DFT results

When an iron(100) [Im-3m] contact on SiC2N4(100) [Pn-3m] is calculated with r²SCAN+rVV10 with HSE06 band edges (remark: this method failed a lab check: a barrier's change between two metals on one substrate), the electron Schottky barrier is 2.89 eV and the hole Schottky barrier is 2.67 eV.

When mobile holes (h⁺) in Mg2TeS in R3m, rhombohedral is calculated with r²SCAN + spin-orbit coupling, the absolute Seebeck coefficient S(T = 300 K) at doping level N = 1e+18 cm⁻³ is 497 μV/K, the absolute Seebeck coefficient S(T = 300 K) at doping level N = 1e+19 cm⁻³ is 301 μV/K, the absolute Seebeck coefficient S(T = 300 K) at doping level N = 1e+20 cm⁻³ is 117 μV/K and the absolute Seebeck coefficient S(T = 300 K) at doping level N = 1e+21 cm⁻³ is 19 μV/K.

When Co3RhTe8 in C2/m is calculated with r²SCAN+rVV10, the elastic constant C11 is 54.9 GPa, the elastic constant C12 is 31.9 GPa, the elastic constant C13 is 31.7 GPa, the elastic constant C22 is 129 GPa, the elastic constant C23 is 54.1 GPa and the elastic constant C33 is 129 GPa.

When WNb in P42/mmc (on the lattice of WMo) is calculated with r²SCAN, the average distance from each atom to its closest neighbor is 2.583 Å and the avg. NN distance at the Nb site (14 neighbors) is 2.932 Å.

We ran optPBE-vdW on CaRhCoP2 in I-4m2, tetragonal and found that its average DOS within approximately ±0.2 eV of the Fermi level is 0.617 states/eV per atom, its DOS spin polarization near EF is 13.81 % and its largest atomic spin magnetic moment is 0.451 μ_B.

We ran r²SCAN+rVV10 on Li3AmBr6 in C2, monoclinic and found that its occupation n_6d per Am atom is 1.9, its occupation n_5f per Am atom is 6.3, its band center ε_5f − E_VBM of occupied Am states is -0.78 eV, its occupation n_4p per Br atom is 5.5 and its band center ε_4p − E_VBM of occupied Br states is -2.21 eV.

When Cs2KRhF6 in Fm-3m is calculated with HSE06, the ε_inf is 2.34, the index of refraction is 1.53, the birefringence Δn is 0.000, the reflectivity below the band gap is 0.044 and the αe is 13.7 Å³ per formula unit.

When Ag5Co2F12 in C2/m, monoclinic is calculated with r²SCAN+U, the formation energy from the elements is -1.62 eV atom⁻¹.